r2SCAN+rVV10 gives Cu2CdSnTe2S2 (Fmm2) a vibrational entropy (50 K) of 54.4 J/(mol K), a vibrational entropy (100 K) of 129.6 J/(mol K), a vibrational entropy (200 K) of 240.8 J/(mol K), a vibrational entropy (298 K) of 314.4 J/(mol K), a vibrational entropy (600 K) of 449.6 J/(mol K) and a vibrational entropy (1000 K) of 550.4 J/(mol K). r²SCAN predicts that dipotassium fluorophosphate (K2PO3F) (Pnma) has a vibrational entropy (50 K) of 25.2 J/(mol K), a vibrational entropy (100 K) of 70.7 J/(mol K), a vibrational entropy (200 K) of 138.6 J/(mol K), a vibrational entropy (298 K) of 187.6 J/(mol K), a vibrational entropy (600 K) of 289.8 J/(mol K) and a vibrational entropy (1000 K) of 372.4 J/(mol K). r²SCAN predicts that TaW3 (Cmcm) has a vibrational entropy (50 K) of 8.4 J/(mol K), a vibrational entropy (100 K) of 39.2 J/(mol K), a vibrational entropy (200 K) of 93.2 J/(mol K), a vibrational entropy (298 K) of 130.0 J/(mol K), a vibrational entropy (600 K) of 198.0 J/(mol K) and a vibrational entropy (1000 K) of 248.4 J/(mol K). r²SCAN gives potassium strontium orthovanadate (KSrVO4) (P2_12_12_1) a vibrational entropy (50 K) of 14.0 J/(mol K), a vibrational entropy (100 K) of 51.8 J/(mol K), a vibrational entropy (200 K) of 119.7 J/(mol K), a vibrational entropy (298 K) of 170.8 J/(mol K), a vibrational entropy (600 K) of 276.5 J/(mol K) and a vibrational entropy (1000 K) of 361.2 J/(mol K). r2SCAN+U predicts that Ni2PdTiO6 (R3) has a vibrational entropy (50 K) of 5 J/(mol K), a vibrational entropy (100 K) of 29 J/(mol K), a vibrational entropy (200 K) of 101 J/(mol K), a vibrational entropy (298 K) of 169 J/(mol K), a vibrational entropy (600 K) of 318 J/(mol K) and a vibrational entropy (1000 K) of 439 J/(mol K). r²SCAN predicts that delafossite CuScO2 (R-3m) has a vibrational entropy (50 K) of 8.4 J/(mol K), a vibrational entropy (100 K) of 25.2 J/(mol K), a vibrational entropy (200 K) of 58.4 J/(mol K), a vibrational entropy (298 K) of 86.8 J/(mol K), a vibrational entropy (600 K) of 147.6 J/(mol K) and a vibrational entropy (1000 K) of 196.4 J/(mol K). r²SCAN predicts that Zr3Zn3C (Fd-3m) has a vibrational entropy (50 K) of 14.7 J/(mol K), a vibrational entropy (100 K) of 63.0 J/(mol K), a vibrational entropy (200 K) of 149.1 J/(mol K), a vibrational entropy (298 K) of 209.3 J/(mol K), a vibrational entropy (600 K) of 324.8 J/(mol K) and a vibrational entropy (1000 K) of 412.3 J/(mol K). r2SCAN+rVV10 gives Mg2TeSe (P3m1) a vibrational entropy (50 K) of 22.0 J/(mol K), a vibrational entropy (100 K) of 53.6 J/(mol K), a vibrational entropy (200 K) of 105.2 J/(mol K), a vibrational entropy (298 K) of 140.8 J/(mol K), a vibrational entropy (600 K) of 208.0 J/(mol K) and a vibrational entropy (1000 K) of 258.4 J/(mol K).